DFT results

compound	space group	theory	net spin moment [μB/atom]
tetragonal CeMg$_2$H$_7$	P4$_1$2$_1$2, #92	r²SCAN	0.10